According to rev-vdW-DF2, TiMoS4 (P-3m1, No. 164) has a ρ of 4.15 g/cm3, a decomposition energy ΔE_d (compound minus competing phases) of 27 meV/atom and a DOS at the Fermi level of 0.14 per eV per atom.